Computed values

Within r²SCAN, SrZn$_{2}$AlGe (space group Imm2) is found to have a Zn 3d PDOS per atom integrated over occupied states of 10, a mean energy of the filled zinc 3d states measured from the Fermi level of -7.73 eV, an Al 3p PDOS per atom integrated over occupied states of 2.8, a mean energy of the filled aluminum 3p states measured from the Fermi level of -3.51 eV, a Ge 4s PDOS per atom integrated over occupied states of 1.5 and a mean energy of the filled germanium 4s states measured from the Fermi level of -8.89 eV.

Within r²SCAN, Rb$_{2}$Ti$_{4}$H$_{3}$F$_{21}$ (space group P-1) is found to have a F 2p PDOS per atom integrated over occupied states of 5.5 and a centre of gravity of the occupied F 2p states with respect to the top of the valence band of -1.46 eV.

Within r2SCAN+rVV10, BaYNiSe$_{3}$ (space group Cmcm) is found to have a Ba 5p PDOS per atom integrated over occupied states of 6.0, a mean energy of the filled barium 5p states measured from the Fermi level of -13.64 eV, an Y 4d PDOS per atom integrated over occupied states of 2.0, a Ni 3d PDOS per atom integrated over occupied states of 8.8, a mean energy of the filled nickel 3d states measured from the Fermi level of -1.87 eV and a Se 4p PDOS per atom integrated over occupied states of 4.9.

Within r2SCAN+U, Sr$_{2}$CrTaO$_{6}$ (space group Fm-3m) is found to have a Cr 3d PDOS per atom integrated over occupied states of 4.1, a centre of gravity of the occupied Cr 3d states with respect to the top of the valence band of -2.49 eV, a Ta 5d PDOS per atom integrated over occupied states of 2.4, a centre of gravity of the occupied Ta 5d states with respect to the top of the valence band of -4.79 eV, an O 2p PDOS per atom integrated over occupied states of 5.1 and a centre of gravity of the occupied O 2p states with respect to the top of the valence band of -3.32 eV.

Mg$_{2}$Pd$_{5}$Te (space group Pbam) was studied in r²SCAN, where its Pd 4d PDOS per atom integrated over occupied states equals 9.5, its mean energy of the filled palladium 4d states measured from the Fermi level equals -3.13 eV, its Te 5s PDOS per atom integrated over occupied states equals 1.7, its mean energy of the filled tellurium 5s states measured from the Fermi level equals -12.88 eV, its Te 5p PDOS per atom integrated over occupied states equals 4.2 and its mean energy of the filled tellurium 5p states measured from the Fermi level equals -5.31 eV.

Within r2SCAN+U, Cs2KPuCl6 (space group P21/c, #14) is found to have a Cs 5p PDOS per atom integrated over occupied states of 6.0, a centre of gravity of the occupied Cs 5p states with respect to the top of the valence band of -7.69 eV, a K 3p PDOS per atom integrated over occupied states of 6.0, a centre of gravity of the occupied K 3p states with respect to the top of the valence band of -12.76 eV, a Pu 6d PDOS per atom integrated over occupied states of 1.8 and a Pu 5f PDOS per atom integrated over occupied states of 5.2.

Within r²SCAN, VW$_{5}$Al$_{2}$ (space group P-4m2) is found to have a V 3d PDOS per atom integrated over occupied states of 3.9, a mean energy of the filled vanadium 3d states measured from the Fermi level of -1.85 eV, a W 5d PDOS per atom integrated over occupied states of 5.1, a mean energy of the filled tungsten 5d states measured from the Fermi level of -2.77 eV, an Al 3p PDOS per atom integrated over occupied states of 2.4 and a mean energy of the filled aluminum 3p states measured from the Fermi level of -3.55 eV.

Within r²SCAN, Mg$_{2}$ScUN$_{4}$ (space group P2/m) is found to have a N 2p PDOS per atom integrated over occupied states of 4.2 and a centre of gravity of the occupied N 2p states with respect to the top of the valence band of -3.15 eV.

Within r²SCAN, ScVNi$_{2}$Sn$_{2}$ (space group Pmn2$_{1}$) is found to have a Sn 5s PDOS per atom integrated over occupied states of 1.4, a centre of gravity of the occupied Sn 5s states with respect to the top of the valence band of -7.71 eV, a Sn 5p PDOS per atom integrated over occupied states of 3.2 and a centre of gravity of the occupied Sn 5p states with respect to the top of the valence band of -2.65 eV.

C36H16F10O2 (space group P-1) was studied in r2SCAN+rVV10, where its C 2p PDOS per atom integrated over occupied states equals 2.6, its centre of gravity of the occupied C 2p states with respect to the top of the valence band equals -5.27 eV, its H 1s PDOS per atom integrated over occupied states equals 0.7, its centre of gravity of the occupied H 1s states with respect to the top of the valence band equals -6.13 eV, its O 2p PDOS per atom integrated over occupied states equals 4.5 and its centre of gravity of the occupied O 2p states with respect to the top of the valence band equals -4.06 eV.

Within r²SCAN, Rh$_{3}$Bi$_{2}$Te$_{2}$ (space group P2$_{1}$/c) is found to have a Te 5s PDOS per atom integrated over occupied states of 1.8, a mean energy of the filled tellurium 5s states measured from the Fermi level of -12.16 eV, a Te 5p PDOS per atom integrated over occupied states of 4.0 and a mean energy of the filled tellurium 5p states measured from the Fermi level of -4.04 eV.

CsBi$_{4}$F$_{13}$ (space group I-4) was studied in r²SCAN, where its Cs 5p PDOS per atom integrated over occupied states equals 6.0, its centre of gravity of the occupied Cs 5p states with respect to the top of the valence band equals -4.16 eV, its Bi 6s PDOS per atom integrated over occupied states equals 1.8, its centre of gravity of the occupied Bi 6s states with respect to the top of the valence band equals -6.78 eV, its Bi 6p PDOS per atom integrated over occupied states equals 1.0 and its centre of gravity of the occupied Bi 6p states with respect to the top of the valence band equals -3.36 eV.